| formula | space group | theory | result |
|---|---|---|---|
| TeO$_{2}$ | P2$_{1}$, #4 | hybrid DFT (HSE06) | unit cell volume (12 atoms) 196.4 Å³; volume per atom 16.37 Å³ |
| TiFeSi$_{2}$ | Fm$\bar{3}$m, #225 | DFT-PBEsol | unit cell volume 199.3 Å³; number of atoms in the cell 16; volume per atom 12.46 Å³ |
| Dy$_{3}$Ni$_{6}$Si$_{2}$ | Im$\bar{3}$m, #229 | DFT (r2SCAN) | unit cell volume 658.2 Å³; number of formula units Z 4 |
| Li3TmAs2 | P-3m1 | DFT (r2SCAN) | unit cell volume (6 atoms) 101.8 Å³ |